GeInTi₆ (Amm2, orthorhombic) by r2SCAN meta-GGA -> states at the Fermi level per eV per atom of its element (Ti 3d) 0.95, states at the Fermi level per eV per atom of its element (In 5s) 0.009, states at the Fermi level per eV per atom of its element (In 5p) 0.32, states at the Fermi level per eV per atom of its element (Ge 4s) 0.010, states at the Fermi level per eV per atom of its element (Ge 4p) 0.16
CuMn3Cr8Se16 (R3m) by r2SCAN meta-GGA -> states at the Fermi level per eV per atom of its element (Cu 3d) 0.38, states at the Fermi level per eV per atom of its element (Mn 3d) 0.089, states at the Fermi level per eV per atom of its element (Cr 3d) 0.076, states at the Fermi level per eV per atom of its element (Se 4p) 0.21
AuInSm (P6̄2m, hexagonal) by r2SCAN meta-GGA -> states at the Fermi level per eV per atom of its element (Sm 5d) 0.62, states at the Fermi level per eV per atom of its element (Au 5d) 0.058, states at the Fermi level per eV per atom of its element (In 5s) 0.020, states at the Fermi level per eV per atom of its element (In 5p) 0.33
N₄NiSrZr₂ (Cmcm, orthorhombic) by r2SCAN meta-GGA -> states at the Fermi level per eV per atom of its element (Sr 4d) 0.034, states at the Fermi level per eV per atom of its element (Ni 3d) 0.50, states at the Fermi level per eV per atom of its element (Zr 4d) 0.056, states at the Fermi level per eV per atom of its element (N 2p) 0.098
Bi₃In₁₂Mg (P4/mmm, tetragonal) by r2SCAN meta-GGA -> states at the Fermi level per eV per atom of its element (In 5s) 0.13, states at the Fermi level per eV per atom of its element (In 5p) 0.29, states at the Fermi level per eV per atom of its element (Bi 6s) 0.056, states at the Fermi level per eV per atom of its element (Bi 6p) 0.48
Sc6CO3N2 (C2/m) by r2SCAN meta-GGA -> states at the Fermi level per eV per atom of its element (Sc 3d) 0.38, states at the Fermi level per eV per atom of its element (C 2p) 0.054, states at the Fermi level per eV per atom of its element (O 2p) 0.044, states at the Fermi level per eV per atom of its element (N 2p) 0.038
BGe₂LaRu₂ (P4/mmm, tetragonal) by r2SCAN meta-GGA -> states at the Fermi level per eV per atom of its element (La 5d) 0.64, states at the Fermi level per eV per atom of its element (La 4f) 0.11, states at the Fermi level per eV per atom of its element (Ru 4d) 0.47, states at the Fermi level per eV per atom of its element (Ge 4s) 0.032, states at the Fermi level per eV per atom of its element (Ge 4p) 0.23, states at the Fermi level per eV per atom of its element (B 2p) 0.23
InMg₆Rh₅ (Immm, orthorhombic) by r2SCAN meta-GGA -> states at the Fermi level per eV per atom of its element (Rh 4d) 0.28, states at the Fermi level per eV per atom of its element (In 5s) 0.065, states at the Fermi level per eV per atom of its element (In 5p) 0.34
Li₅Sn₂ (R3̄m, rhombohedral) by r2SCAN meta-GGA -> states at the Fermi level per eV per atom of its element (Sn 5s) 0.013, states at the Fermi level per eV per atom of its element (Sn 5p) 0.43
YbPd (Pm-3m) by r2SCAN meta-GGA -> states at the Fermi level per eV per atom of its element (Yb 5d) 0.31, states at the Fermi level per eV per atom of its element (Yb 4f) 3.87, states at the Fermi level per eV per atom of its element (Pd 4d) 0.14
DyCo3B2 (P6/mmm) by r2SCAN meta-GGA -> states at the Fermi level per eV per atom of its element (Dy 5d) 0.19, states at the Fermi level per eV per atom of its element (Co 3d) 0.40, states at the Fermi level per eV per atom of its element (B 2p) 0.18
AlCHo₃ (Pm3̄m, cubic) by r2SCAN meta-GGA -> states at the Fermi level per eV per atom of its element (Ho 5d) 0.13, states at the Fermi level per eV per atom of its element (Al 3p) 0.080, states at the Fermi level per eV per atom of its element (C 2p) 0.025
AgNa₂PuSb₂ (Pmc2₁, orthorhombic) by r2SCAN+rVV10 -> states at the Fermi level per eV per atom of its element (Pu 6d) 0.067, states at the Fermi level per eV per atom of its element (Pu 5f) 1.10, states at the Fermi level per eV per atom of its element (Ag 4d) 0.018, states at the Fermi level per eV per atom of its element (Sb 5s) 0.001, states at the Fermi level per eV per atom of its element (Sb 5p) 0.076
CaPt₂SiSn (P4/nmm, tetragonal) by r2SCAN meta-GGA -> states at the Fermi level per eV per atom of its element (Ca 3d) 0.34, states at the Fermi level per eV per atom of its element (Pt 5d) 0.29, states at the Fermi level per eV per atom of its element (Sn 5s) 0.074, states at the Fermi level per eV per atom of its element (Sn 5p) 0.34, states at the Fermi level per eV per atom of its element (Si 3p) 0.45
La3Pt2ZnIn3 (P-62m) by r2SCAN meta-GGA -> states at the Fermi level per eV per atom of its element (La 5d) 0.48, states at the Fermi level per eV per atom of its element (La 4f) 0.065, states at the Fermi level per eV per atom of its element (Pt 5d) 0.13, states at the Fermi level per eV per atom of its element (Zn 3d) 0.007, states at the Fermi level per eV per atom of its element (In 5s) 0.028, states at the Fermi level per eV per atom of its element (In 5p) 0.38
Pd12P5 (I4/m) by r2SCAN meta-GGA -> states at the Fermi level per eV per atom of its element (Pd 4d) 0.33, states at the Fermi level per eV per atom of its element (P 3p) 0.49